Q: What does DFT-r2SCAN give for Ag4ZrHf (P4/mmm)?
A: The computed band gap with spin-orbit coupling is 0.00 eV.

Q: What does DFT-HSE06 give for SrHfAs2 (R-3m)?
A: The computed band gap with spin-orbit coupling is 0.00 eV.

Task: estimate the DFT-HSE06 result for BiLaSe (I4/mmm).
Answer: computed band gap with spin-orbit coupling 0.00 eV

Task: estimate the DFT-HSE06 result for AuHfN (I4/mmm).
Answer: computed band gap with spin-orbit coupling 0.00 eV

Task: estimate the DFT-r2SCAN result for AgScSb2 (P4/nmm).
Answer: computed band gap with spin-orbit coupling 0.00 eV

Task: estimate the DFT-r2SCAN result for NiZrHf (Fddd).
Answer: computed band gap with spin-orbit coupling 0.00 eV

Q: What does DFT-HSE06 give for In2Au3Sb (Immm)?
A: The computed band gap with spin-orbit coupling is 0.00 eV.

Task: estimate the DFT-r2SCAN result for Sn2AlAu8 (C2/m).
Answer: computed band gap with spin-orbit coupling 0.00 eV